Simulation summary

formula; space group; method; result
Ta2Te3S; P-6m2; r2SCAN+rVV10; "unit-cell volume 303.6 Å³; number of formula units Z 2"
Ca2HgPb2SnAs2Se2; R-3m; r2SCAN+rVV10; unit-cell volume (hexagonal axes, Z = 3) 842.4 Å³
Ti4AsSb2Bi; No. 10; DFT-PBEsol; "unit-cell volume 163.0 Å³; number of formula units Z 1; volume per atom 20.37 Å³"
CrB-type NbB; Cmcm; DFT-HSE06; "unit-cell volume 90.11 Å³; number of formula units Z 4"
t-ZrO2; -; SevenNet-0 (machine-learned potential); unit-cell volume (6 atoms) 70.51 Å³
Cs2PtF6; No. 164; r2SCAN+rVV10; unit-cell volume (Z = 1) 161.3 Å³
TiPtIn; No. 194; TM; "unit-cell volume 102.6 Å³; number of formula units Z 2"
spinel MgIn2O4; No. 227; DFT-PBE; unit-cell volume (56 atoms) 758.1 Å³
V2O5; No. 12; r2SCAN+rVV10; unit-cell volume (14 atoms) 172.8 Å³
MgInSi; Cmcm; DFT-r2SCAN; "unit-cell volume 3476 Å³; number of formula units Z 52; volume per atom 22.28 Å³"
YGa3; Pm-3m; DFT (LDA); "unit-cell volume 72.01 Å³; number of atoms in the cell 4"
Ca3Ni5Ga; No. 24; DFT-r2SCAN; unit-cell volume (Z = 4) 564.1 Å³